Calculated properties

tetragonal Pt2Si | PBE | volume of the unit cell (6 atoms) 94.86 Å³ | volume per atom 15.81 Å³
AlV2O5 (Cmcm, orthorhombic) | r²SCAN+rVV10 | volume of the unit cell (Z = 4) 334.7 Å³ | volume per atom 10.46 Å³
C2H8NO2P (P21/c, monoclinic) | MACE-MPA-0+D3(BJ) (machine-learned potential) (remark: doubtful: it relaxed to a cell whose proportions differ from the given one's by over 8%) | volume of the unit cell (Z = 4) 489.1 Å³
LuSi2NbO8 (I-4m2, tetragonal) | PBEsol | volume of the unit cell 259.6 Å³ | number of formula units Z 2 | volume per atom 10.82 Å³
ZnTiIr2 (Fm-3m) | LDA | volume of the unit cell (Z = 4) 218.3 Å³ | volume per atom 13.64 Å³
Ag2TiS3 (Cmc21, orthorhombic) | r²SCAN | volume of the unit cell (24 atoms) 540.6 Å³
PbBiVO5 (P-1, triclinic) | r²SCAN | volume of the unit cell (Z = 2) 255.0 Å³
CaSeO4 (I41/a, tetragonal) | PBEsol | volume of the unit cell 296.1 Å³ | number of atoms in the cell 24